TiGeF6 (space group P1) by r2SCAN+rVV10 => self-trapping energy for holes 1.55 eV, self-trapped hole level depth 3.25 eV